We ran r2SCAN+rVV10 on hexagonal BaIn$_{6}$Bi$_{4}$ [P$\bar{6}$m2] and found that its unit-cell volume (Z = 1) is 354.8 Å³ and its volume per atom is 32.25 Å³.
When tetragonal CuHfP$_{2}$ [P4/nmm] is calculated with LDA, the unit cell volume (8 atoms) is 112.8 Å³.
When monoclinic NbS$_{2}$Br$_{2}$ [C2/m] is calculated with MACE-MPA-0+D3(BJ) (machine-learned potential), the unit cell volume is 469.8 Å³ and the number of formula units Z is 4.
When MgPdAs [F-43m] is calculated with PBEsol, the unit cell volume (12 atoms) is 218.3 Å³.
When rhombohedral Li$_{2}$TaPO$_{6}$ [R$\bar{3}$] is calculated with PBE, the conventional cell volume (hexagonal axes) is 273.6 Å³, the number of formula units Z is 3 and the volume per atom is 9.120 Å³.
We ran OFR2 on Zr4PdPt3Ge4 [P-43m] and found that its volume of the conventional unit cell is 230.5 Å³ and its number of atoms in the cell is 12.
When Ti$_{3}$C$_{2}$ MXene [P6$_{3}$/mmc] is calculated with PET-MAD-S 1.6 (machine-learned potential), the unit cell volume is 123.8 Å³, the number of atoms in the cell is 10 and the volume per atom is 12.38 Å³.
When orthorhombic ordered Ge$_{0.5}$Si$_{2.5}$C [Amm2] is calculated with r²SCAN, the volume of the conventional unit cell (16 atoms) is 241.9 Å³ and the volume per atom is 15.12 Å³.